| crystal | symmetry | system | method | volume calculated with the PBEsol functional [Å^3/atom] | E<sub>f</sub> (PBEsol) [eV/atom] |
|---|---|---|---|---|---|
| CaPd<sub>2</sub>As<sub>2</sub> | I4/mmm | compare: mixture | DFT-PBEsol | 18.55 | -0.767 |